Calculated properties

r2SCAN+rVV10 gives C10H18Cl4CoN2O2 in P-1 a closest H–O contact distance of 0.97 angstrom, a closest N–H contact distance of 1.03 angstrom, a closest H–C contact distance of 1.08 angstrom, a closest C–O contact distance of 1.35 angstrom, a shortest C–C distance of 1.39 angstrom and a closest H–Cl contact distance of 2.13 angstrom.
DFT-r2SCAN gives glassy Fe76Hf16Cr8 (remark: a learned potential made the glass) a mass density of 9.221 g/cc, a CN_avg of 12.695, a mean bond length of 2.688 angstrom and a formation energy E_f of 0.100 eV per atom.
r2SCAN+D4 gives Ge5As2Te8 in P-3m1 an exfoliation energy of 17.9 meV/Å².
r2SCAN+rVV10 shifted to the HSE06 gap predicts that Ba3Al2P4 in C2/c has a long-wavelength refractive index of 2.80, an electronic dielectric constant of 7.86, a real part of the complex refractive index at 589 nm of 3.37, a long-wavelength Δn of 0.091, a 589 nm birefringence of 0.254 and an E_onset (direct absorption, α = 1/μm) of 2.10 eV.
HSE06+BSE predicts that InB3N4 in P-43m has a ground-state direct-exciton binding energy of 0.281 eV and a refractive index at 589 nm including excitonic effects of 2.393.
r2SCAN+rVV10 gives TlInCl2 in P4mm a hull distance of 47 meV atom⁻¹, a cohesive energy of the solid of 2.99 eV per atom, a ρ of 5.47 g/cc and a DFT+SOC formation energy of -1.037 eV per atom.
DFT-PBEsol predicts that Ru3RhSn8 in P422 has an atomic volume of 19 Å3/atom.
r2SCAN+rVV10 gives Rb3AuBrCl in P21/m a closest Rb–Br contact distance of 3.26 angstrom, a closest Rb–Cl contact distance of 3.26 angstrom and a closest Rb–Au contact distance of 3.53 angstrom.
r2SCAN+rVV10 shifted to the HSE06 gap gives C14H14IN3 in P-1 a principal refractive index at 589 nm (15° from a) of 1.72, a refractive index (589 nm, 32° from c) of 2.00 and a n(589 nm) at 33° from the b axis of 2.44.
r2SCAN+rVV10 gives CsSrGaSe3 in Cmcm an electric field gradient V_zz at Cs of 3.22 ×10²¹ V/m², a cesium electric field gradient (EFG) asymmetry parameter of 0.96, a magnitude of e²qQ/h at the Cs site of 0.267 MHz, a highest NQR transition frequency for Cs of 0.052 MHz, an electric field gradient V_zz at Sr of 3.16 ×10²¹ V/m² and a strontium electric field gradient (EFG) asymmetry parameter of 0.79.
DFT-r2SCAN predicts that Ta5Sn2Ge in I4/mcm has a net magnetization of 0.0 μ_B/atom.
DFT-r2SCAN gives SrIn5Al in P4/mmm an energy width ΔE of the hyperbolic window of 0.00 eV and a ⟨ε_2^inter⟩ (800–2500 nm) of 50.
DFT-HSE06 predicts that Al2Ge3O9 in Cm has a formation enthalpy of -2.2 eV per atom.
PET-OMAD-S+D3(BJ) (machine-learned potential) predicts that PbBrI in R-3m (-1% biaxial strain in the (0001) plane) has a total energy per atom referenced to zero strain of 0.442 meV atom⁻¹ and an average in-plane stress (tensile positive) of -0.208 GPa.
r2SCAN+U and HSE06 gives Fe6OF11 in Cm a maximum TSM electromechanical coupling k² of 0.6 %, a maximum e_31,f of 0.20 C/m² and an energy harvesting figure of merit in the optimum orientation of 0.55 GPa.
DFT-PBEsol gives CuCo3Al2 in P4/mmm a lowest q = 0 optical phonon frequency ν_opt (minus sign if imaginary) of 161.0 cm-1.
r2SCAN+rVV10 gives 48.8Al2O3–27.2MgO–11.2B2O3–12.8TiO2 glass (mol%) (remark: a learned potential made the glass) a mass density of 3.07 g/cc.
DFT-r2SCAN predicts that a neutral vacancy on the chromium sublattice in La3CrWO6S3 in P63/m (Cr-rich) has a defect formation enthalpy ΔH_f of 4.6 eV.
DFT-r2SCAN gives Ti6InSb in Pm-3 a shortest Ti–Ti distance of 2.62 angstrom, a closest Ti–In contact distance of 2.94 angstrom and a closest Ti–Sb contact distance of 2.95 angstrom.
r2SCAN + SOC predicts that trigonal BaSi2 in P-3m1 (remark: The undoped crystal's own electrons and holes change the coefficient by 10 μV/K or more up to 10²¹ per cm³ at 300 K, up to 10²¹ at 600 K and up to 10²¹ at 900 K, and the second set's often at heavier doping and lower temperature too. Those values, of which some even have their sign reversed, hang on the overlap, and on giving electrons and holes the same relaxation time. r2SCAN can close a real gap. HSE06 gives these bands no gap) has a Seebeck tensor component S_aa at 300 K without doping of -3 uV/K, a Seebeck tensor component S_aa at 600 K without doping of -7 uV/K, a Seebeck tensor component S_aa at 900 K without doping of -12 uV/K, an intrinsic S_cc(300 K) of 5 uV/K, an intrinsic S_cc(600 K) of 8 uV/K and an intrinsic S_cc(900 K) of 9 uV/K.
r2SCAN+rVV10 predicts that Sr3CaS4 in Cmmm (at 300 K) has a lattice contribution to the thermal conductivity along a within one grain of size 100 nm of 4.5 W m-1 K-1, a lattice contribution to the thermal conductivity along b within one grain of size 100 nm of 4.2 W m-1 K-1 and a c-axis lattice thermal conductivity of a single 100 nm grain of 5.6 W m-1 K-1.
r2SCAN+rVV10 gives GaAl4Sb5 in Imm2 (at 600 K) a 50% thermal conductivity accumulation frequency at 100 nm grain size of 62 cm-1 and a 90% thermal conductivity accumulation frequency at 100 nm grain size of 116 cm-1.
r2SCAN shifted to the HSE06 gap predicts that CsCO2N6 in P21/c has a refractive index for 589 nm light polarised parallel to the b-axis of 1.60, a n(589 nm) for E ⊥ bc of 1.73 and a real part of the refractive index for E ∥ c at 589 nm of 1.87.
DFT-r2SCAN gives LaAgZnAs2 in P3m1 a 5d orbital population per La atom (occupied states) of 2.0, a 4f orbital population per La atom (occupied states) of 0.2, a normalized first moment of the occupied La 4f projected density of states about the VBM of -1.70 eV, a 4d orbital population per Ag atom (occupied states) of 9.8, a normalized first moment of the occupied Ag 4d projected density of states about the VBM of -4.81 eV and a 3d orbital population per Zn atom (occupied states) of 10.
r2SCAN+U+rVV10 shifted to the HSE06 gap predicts that K2Co(C2O4)2·6H2O in P21/c has a refractive index (589 nm, 42° from c) of 1.50, a refractive index for 589 nm light polarised parallel to the b-axis of 1.58 and a principal refractive index at 589 nm (13° from a) of 1.62.
DFT-r2SCAN gives Na2SrBiF8 in Pmmm a density of states at the Fermi energy including spin-orbit interaction of 0.20 per eV per atom.
DFT-r2SCAN predicts that CaLu2O4 in Fd-3m (at 600 K) has a median mean free path of heat-carrying phonons of 73 nm, a median phonon group velocity (heat-carrying modes) of 2.6 km/s and a thermal-conductivity-weighted median phonon lifetime of 24 ps.
r2SCAN+rVV10 with HSE06 band edges gives WSi2N4 monolayer/Ca2N (remark: this method failed a lab check: a barrier's change between two contacts, against spectra) an n-type Schottky barrier of -0.0536 eV and a p-type Schottky barrier of 2.75 eV.
DFT-r2SCAN gives HfTiPd2Sn2 in Pm a mean net atomic charge of Hf from Bader analysis of 1.71 e, a mean net atomic charge of Ti from Bader analysis of 1.47 e, a mean net atomic charge of Pd from Bader analysis of -1.49 e and a mean net atomic charge of Sn from Bader analysis of -0.10 e.
DFT-r2SCAN gives TiMnCoGa in F-43m (remark: metallic, and in good metals electrons carry most of the heat) a Pugh's ductility index (B/G) of 2.60, a longitudinal acoustic velocity of 5.27 km/s, a transverse sound velocity of 2.66 km/s, an average sound speed v_avg of 2.98 km/s, a Debye temperature T_D of 372 K and a minimum lattice thermal conductivity of 1.0 W m-1 K-1.
DFT-r2SCAN gives Hf2Zr3Rh in Cmmm a shear elastic modulus of 47.5 GPa, a Young's modulus (Y) of 125 GPa, a Poisson ratio of 0.31, a ρ of 9.68 g/cc, a bulk modulus of elasticity of 111 GPa and a universal anisotropy index A^U of 0.19.
DFT-r2SCAN predicts that Ta5Ni4P4 in I4/m has a 16 component of the elastic stiffness tensor in Voigt notation of 0.2 GPa.